Calculated properties

According to GGA-PBEsol, Ni3AuCu2 (P6/mmm) has a cell volume V (6 atoms) of 82.20 Å³ and a volume per atom of 13.70 Å³.

At the r2SCAN+rVV10 level, C<sub>16</sub>H<sub>20</sub>MnN<sub>6</sub>O<sub>8</sub> (#2) shows a unit cell volume of 434.0 Å³ and a number of atoms in the cell of 51.